Calculated properties

Formula & Symmetry & Theory & Result \\
\hline
BiKrF$_{7}$ & P2$_{1}$/c & r2SCAN+rVV10 & size of the Kr NMR quadrupolar coupling C$_{Q}$ 1055 MHz; Kr NQR frequency ν$_{NQR}$ (highest line) 176 MHz \\
Au$_{5}$In$_{2}$Ge$_{2}$ & C2/m & r2SCAN & size of the Ge NMR quadrupolar coupling C$_{Q}$ 7.96 MHz; Ge NQR frequency ν$_{NQR}$ (highest line) 1.25 MHz \\
LaTiNbO$_{6}$ & Pna2$_{1}$ & r2SCAN & size of the Ti NMR quadrupolar coupling C$_{Q}$ 11.5 MHz; Ti NQR frequency ν$_{NQR}$ (highest line) 2.33 MHz; principal component of the electric field gradient at the niobium site -4.76 ×10²¹ V/m²; quadrupole asymmetry parameter for niobium 0.87; size of the Nb NMR quadrupolar coupling C$_{Q}$ 36.8 MHz; Nb NQR frequency ν$_{NQR}$ (highest line) 5.74 MHz \\
Ca$_{4}$InO$_{5}$ & I4/m & r2SCAN & size of the In NMR quadrupolar coupling C$_{Q}$ 60.3 MHz; In NQR frequency ν$_{NQR}$ (highest line) 10.0 MHz \\
NiIrIn$_{2}$ & P4/mmm & r2SCAN & size of the In NMR quadrupolar coupling C$_{Q}$ 47.8 MHz; In NQR frequency ν$_{NQR}$ (highest line) 7.97 MHz \\
ScMgIr & P-62m & r2SCAN & size of the Mg NMR quadrupolar coupling C$_{Q}$ 4.37 MHz; Mg NQR frequency ν$_{NQR}$ (highest line) 1.31 MHz \\
BaBSe$_{3}$ & P2$_{1}$/c & r2SCAN+rVV10 & size of the B NMR quadrupolar coupling C$_{Q}$ 2.14 MHz; B NQR frequency ν$_{NQR}$ (highest line) 1.11 MHz \\
CaBiO$_{2}$(NO$_{3}$) & Imm2 & r2SCAN+rVV10 & size of the Bi NMR quadrupolar coupling C$_{Q}$ 200 MHz; Bi NQR frequency ν$_{NQR}$ (highest line) 32.4 MHz; principal component of the electric field gradient at the nitrogen site -0.28 ×10²¹ V/m²; quadrupole asymmetry parameter for nitrogen 0.13; size of the N NMR quadrupolar coupling C$_{Q}$ 0.136 MHz; N NQR frequency ν$_{NQR}$ (highest line) 0.107 MHz \\